DFT results

Pd(111) on Ta2O5(111) (B-type pentoxide structure) / r2SCAN+rVV10 (remark: this method failed a lab check: a work of adhesion's change between two substrates) / ideal work of separation: 1.07 J/m² / work of adhesion W_ad (at most 2γ_metal): 1.07 J/m² / wetting angle: 116 °
cubic TiNiSn(110) with a rhombohedral BaTiO3(11-20) overlayer / r2SCAN+rVV10 / ideal work of separation: 2.23 J/m² / minimum interfacial distance: 1.83 Å / interface dipole: -1.36 eV
cubic InSb(110) with an orthorhombic CaSc2O4(001) overlayer / r2SCAN+rVV10 / ideal work of separation: 0.619 J/m² / minimum interfacial distance: 2.16 Å / interface dipole: -0.540 eV
tetragonal AgInS2(101) with a hexagonal Nb3Te4(10-10) overlayer / r2SCAN+rVV10 (remark: this method failed a lab check: work of separation) / ideal work of separation: 1.06 J/m²